Calculated properties

1. Rb4Lu2MgHfO8 (space group Pmma): r²SCAN+rVV10 cell volume 488.3 Å³, number of formula units Z 2
2. Cd3ZnSe4 (space group P-4m2): PET-MAD-S 1.6 (machine-learned potential) cell volume (8 atoms) 217.6 Å³
3. ZrTi3O8 (space group P-4m2): GFN1-xTB (tight binding) cell volume 131.5 Å³, number of formula units Z 1
4. PbSn4S5 (space group I4/mmm): r2SCAN meta-GGA cell volume 501.4 Å³, number of atoms in the cell 20
5. TaW2Mo5 (space group I4/mmm): PET-OMat-S (machine-learned potential) cell volume (Z = 2) 258.3 Å³
6. ZnIn2SnN4 (space group I-4): r2SCAN meta-GGA cell volume 232.2 Å³, number of atoms in the cell 16
7. Ti3C2N (space group P-3m1): r2SCAN meta-GGA cell volume 59.46 Å³, number of atoms in the cell 6
8. SnAs3 (space group Pmm2): vdW-DF3-opt2 cell volume (Z = 1) 92.63 Å³
9. Ti2GeN (space group R-3m): r2SCAN meta-GGA cell volume (hexagonal axes, Z = 3) 155.4 Å³, volume per atom 12.95 Å³
10. C16H11NOS (space group Cc): r²SCAN+rVV10 cell volume 1204 Å³, number of atoms in the cell 120
11. AlB3As4 (space group R3m): DFT (PBEsol) cell volume (hexagonal axes, Z = 3) 375.1 Å³
12. CrVF4 (space group C2/m): r²SCAN+U cell volume (12 atoms) 152.8 Å³
13. CoPd (space group Pm-3m): PET-OMat-S (machine-learned potential) cell volume 26.85 Å³, number of atoms in the cell 2
14. Sc2O2Te (space group I4/mmm): DFT (PBE) cell volume (Z = 2) 164.8 Å³, volume per atom 16.48 Å³
15. ZrO2 (space group Pca2_1): DFT (PBEsol) cell volume 134.8 Å³, number of atoms in the cell 12, volume per atom 11.24 Å³
16. UCuBi2 (space group P4/nmm): SevenNet-0 (machine-learned potential) (remark: not the ground state) cell volume (Z = 2) 193.5 Å³
17. NaCaAs (space group F-43m): r²SCAN+rVV10 cell volume (12 atoms) 327.4 Å³
18. WZ InAs: DFT-LDA cell volume 110.5 Å³, number of atoms in the cell 4
19. SrCu4Sb2 (space group R-3m): DFT-LDA cell volume (hexagonal axes) 383.1 Å³, number of formula units Z 3
20. Rh6Be2Al5 (space group R-3m): r2SCAN meta-GGA cell volume (hexagonal axes) 495.7 Å³, number of formula units Z 3
21. Ge2Sn2S3Se (space group R-3m): r2SCAN meta-GGA cell volume (hexagonal axes) 542.5 Å³, number of formula units Z 3, volume per atom 22.60 Å³
22. HgSnS (space group P2_1/m): DFT (PBEsol) cell volume (6 atoms) 156.9 Å³
23. L10 CoPt: MEAM (force field) cell volume (Z = 1) 27.01 Å³, volume per atom 13.50 Å³
24. MoCo3 (space group P-6m2): r2SCAN meta-GGA cell volume 48.38 Å³, number of atoms in the cell 4, volume per atom 12.10 Å³